Simulation summary

hexagonal CdS (0001)A on cubic Na₂Se (111) was studied in r2SCAN+rVV10, where its ideal work of separation equals 0.70 J/m2, its shortest interfacial contact distance equals 2.75 Å and its interface dipole (ID) equals 1.82 eV.
Within r2SCAN meta-GGA, HfCr₂Ga₄ (space group I4/mmm) is found to have a PDOS(EF) of hafnium 5d orbitals per eV per atom of Hf of 0.24, a PDOS(EF) of chromium 3d orbitals per eV per atom of Cr of 0.40, a PDOS(EF) of gallium 4s orbitals per eV per atom of Ga of 0.067 and a PDOS(EF) of gallium 4p orbitals per eV per atom of Ga of 0.077.
Within DFT (PBEsol), Ba₃As₂P₄N₈O₆ (space group P-1) is found to have a low-frequency dielectric constant of 12.7.
Within HSE06 with spin–orbit coupling, electrons in YHfSbO6 (space group P-31c) is found to have a maximum power factor divided by relaxation time at 300 K of 13 ×10¹⁰ W/(m K² s), a maximum power factor divided by relaxation time at 600 K of 29 ×10¹⁰ W/(m K² s) and a maximum power factor divided by relaxation time at 900 K of 40 ×10¹⁰ W/(m K² s).
Within r2SCAN meta-GGA, AgPd(BF₄)F₂ (space group P1) is found to have a refractive index with the optical electric field at polar angle 56° from the z-axis and azimuthal angle 165° from the x-axis of 1.600, a refractive index with the optical electric field at polar angle 44° from the z-axis and azimuthal angle 29° from the x-axis of 1.676 and a refractive index with the optical electric field at polar angle 66° from the z-axis and azimuthal angle −88° from the x-axis of 1.847.
Within DFT (PBEsol), Mg2CdZnSe4 (space group Cm) is found to have a softest optical mode frequency at q = 0 (negative if unstable) of 42.00 1/cm, a ⟨ε∞⟩ of 5.938 and a n_avg (long-wavelength limit, mean over directions) of 2.437.
The (110) surface of MgHf2In3 (space group P4/mmm) (6.6 Å film) was studied in DFT-LDA, where its vacuum work function equals 4.20 eV.
TiNb₃Co₈Al₄ (space group Pm-3m) was studied in PBEsol+DMFT, where its largest long-lived d-shell local moment in the paramagnetic state equals 0.504 Bohr magnetons, its maximum instantaneous local moment of a d shell equals 1.705 Bohr magnetons and its quasiparticle mass enhancement 1/Z equals 1.933.
Within DFT (PBEsol), MgSbS₂Br (space group C2/m) is found to have a CBM effective mass of 0.38 mₑ.
Within SevenNet-0 (machine-learned potential), Zr₂GaSb₃ (space group P-4m2) ([100], [001] shear strain component = +3.6%) is found to have a softest optical mode frequency at q = 0 (negative if unstable) of 43.93 1/cm.
Within r2SCAN meta-GGA, CeAgAsO (space group P4/nmm) is found to have a DOS at EF of 0.22 per eV per atom.
KNO₃ (space group R3m) was studied in r2SCAN meta-GGA, where its conduction-band effective mass parallel to the ab plane equals 2.2 mₑ and its electron effective mass along [001] equals 7.9 mₑ.